First-principles data

Formula; Functional; Interface energy [J/m²]
V3Ir on GaN(10-10); r2SCAN meta-GGA; 2.13
ZrNi on Si(001); r2SCAN meta-GGA; -0.35
ZrSi on Si(110), with Ge segregation; r2SCAN meta-GGA; 1.36
ZrW2 on c-BN(110); r2SCAN meta-GGA; 3.49
Pd on InAs(110); r2SCAN meta-GGA; -1.30
Ir2Si on 4H-SiC(000-1); r2SCAN meta-GGA; 1.15
PtSi on Si(111), with segregated P; r2SCAN meta-GGA; 0.68
PtBi on SiGe(110); r2SCAN meta-GGA; 0.24
LaPb3 on CdTe(110); r2SCAN meta-GGA; -0.88
TaB on BAs(001); r2SCAN meta-GGA; 2.62